Simulation summary

At the r2SCAN+rVV10 level, LiSbS (P21/m) shows an energy of formation of -0.9 eV per atom.

At the DFT (r2SCAN) level, Ti2Cr2GaS8 (Imm2) shows a density of states within about 0.4 eV of the Fermi level of 0.117 states/eV per atom, a spin polarisation near the Fermi level of 61.00 % and a largest spin moment on one atom of 2.801 μB.

At the MACE-MPA-0 (machine-learned potential) level, trigonal Ga2AlBSb4 (P3m1) (-1% (0001) biaxial strain) shows a volume of 26 Å³ per atom.

According to N12, hexagonal Nb4GeSiN2 (P-6m2) has a volume of 13 Å³ per atom.

According to r2SCAN+U, LaWBO6 (P21) has a bulk modulus of 113 GPa.

According to r2SCAN with HSE06 band edges, a Nb vacancy in cubic Ba2GaNbO6 (Fm-3m) has a unpaired electrons (charge +3) of 0.00, a unpaired electrons (charge +1) of 0.00, a unpaired electrons (charge 0) of 1, a unpaired electrons (charge -2) of 1 and a unpaired electrons (charge -5) of 0.00.

At the vdW-DF-cx level, rhombohedral Ga5As2Sb3 (R3m) shows an energy of formation of -0.2 eV per atom.

At the PBEsol+DMFT level, Ta3Ni (Cmmm) (at 8 GPa) shows a largest lasting moment of a d shell in the paramagnet of 0.071 μB, a largest instantaneous moment of a d shell of 1.047 μB and a mass enhancement of the quasiparticles of 1.069.

At the DFT (LDA) level, trigonal ZrPt3S8 (P-3m1) (remark: without LO-TO splitting) shows a top optical phonon of 349 cm⁻¹.

At the DFT (r2SCAN) level, SrZn2F6 (C2/m) (+1.2% biaxial strain in the (001) plane) shows a theoretical band gap of 5.1 eV.

According to G0W0+BSE, KMgRhCl6 (P312) (on the lattice of RbMgRhCl6) has an energy of the lowest bright exciton of 4.206 eV.

At the DFT (r2SCAN) level, orthorhombic Ti3C2 (Fddd) shows a reflectance (450 nm) of 40 %, a reflectance (550 nm) of 42 %, a reflectance (633 nm) of 46 % and a reflectance (650 nm) of 47 %.

According to r2SCAN with HSE06 band edges, N replacing Se in monoclinic CuAuSe4 (P2_1/m) (site 2e, (x, y, z) = (0.57, 0.25, 0.63), μ limit with the lowest defect E_form) has a formation energy with Fermi level in mid gap of 3.70 eV.

At the r2SCAN+rVV10 level, CaI2(0001) (P-3m1) deposited on Bi2GeTe4(0001) (R-3m) shows a work of separation of 0.221 J/m², a shortest distance across of 4.19 Å and an interface dipole of -0.136 eV.

At the DFT (r2SCAN) level, tetragonal La6Fe13Sn (I4/mcm) shows a density of 6.88 g/cm³.

At the DFT (r2SCAN) level, monoclinic Sr2La2MgTi3O12 (P2_1/c) shows an energy above hull of 21 meV/atom, a cohesive energy of 6.55 eV/atom and a density of 5.59 g/cm³.

According to DFT-PBEsol, trigonal VNb3C2N2 (P3m1) has an elastic constant C33 of 792.8 GPa, an elastic constant C44 of 128.7 GPa, a Poisson's ratio (Hill average) of 0.266, a longitudinal speed of sound in a polycrystal of 8.399 km/s, a transverse speed of sound in a polycrystal of 4.742 km/s and an elastic Debye temperature of 718.7 K.

According to r2SCAN+rVV10, rhombohedral Ba2SeBr2 (R-3m) has an energy above hull of 98 meV/atom, a cohesive energy of 4.42 eV/atom and a density of 4.37 g/cm³.

At the HSE06 with spin–orbit coupling level, holes in the valence band of cubic rubidium silicofluoride (Fm-3m) (remark: The holes are so heavy that they may hop rather than move in bands, which the calculation assumes) shows a Seebeck coefficient at 600 K (doping 1e+18 per cm³) of 899 μV/K, a Seebeck coefficient at 600 K (doping 1e+19 per cm³) of 701 μV/K, a Seebeck coefficient at 600 K (doping 1e+20 per cm³) of 502 μV/K and a Seebeck coefficient at 600 K (doping 1e+21 per cm³) of 302 μV/K.

According to r2SCAN+D3(BJ), monoclinic Sb8SeS5Te6 (Pm) (remark: doubtful: the gap is so narrow that the bands may be inverted) has a hole mass (harmonic mean over directions) of 0.255 m_e.

At the DFT (r2SCAN) level, ZnTeO4 (Pnc2) shows a bulk over shear modulus of 2.05, a longitudinal sound speed of 6.45 km/s, a transverse sound speed of 3.51 km/s, a mean sound speed of 3.91 km/s, a Debye temperature of 523 K and a minimum lattice thermal conductivity of 1.5 W/(m K).

According to DFT-PBEsol, trigonal Ca3SrNb2O9 (P-3m1) has a volume of 15 Å³ per atom.

According to r2SCAN+rVV10, a sheet of ZrReSe4 (C2/m) (2 layers) (remark: doubtful: the cells may differ in a second way, such as a distortion that only some of them made, so their differences needn't come from the stated change) has a cleavage energy of 0.4 J/m².

According to r2SCAN with spin–orbit coupling, Bi2Se3 (P21/m) (remark: The undoped crystal's own electrons and holes change the coefficient by 10 μV/K or more up to 10¹⁹ per cm³ at 600 K and up to 10²⁰ at 900 K, and the second set's often at heavier doping and lower temperature too. Those values, of which some even have their sign reversed, hang on the gap, and on giving electrons and holes the same relaxation time. r2SCAN usually makes a gap too narrow. HSE06 gives these bands a gap of 0.62 eV) has a undoped conductivity over relaxation time (third, 300 K) of 0.00016 ×10¹⁸ per Ω m s, a undoped conductivity over relaxation time (third, 600 K) of 0.037 ×10¹⁸ per Ω m s and a undoped conductivity over relaxation time (third, 900 K) of 0.29 ×10¹⁸ per Ω m s.